Calculated properties

* HfSn5N8 in #82: PBEsol cell volume V (28 atoms) 418.8 Å³
* Cr2CN in #123: PBE cell volume V 34.65 Å³, number of formula units Z 1
* AlB2-type scandium diboride in #191: PBE cell volume V 30.12 Å³, number of formula units Z 1, volume per atom 10.04 Å³
* Pt3Ga2S2 in #166: r2SCAN cell volume V (hexagonal axes, Z = 3) 363.3 Å³